Crystal & Space group & Functional & Computed band gap [eV] \\
\hline
La$_6$P$_2$NSe$_3$ & C2/m, no. 12 & r²SCAN+rVV10 & 0.0 \\
Bi$_4$AuPd & P2$_1$/c, no. 14 & r²SCAN+rVV10 & 0.0 \\
C$_{14}$H$_{14}$Cu$_2$I$_2$N$_4$ & P$\bar{1}$, no. 2 & hybrid DFT (HSE06) & 2.3 \\
ScSbSe$_3$ & R3m, no. 160 & HSE06 with spin-orbit coupling & 1.0 \\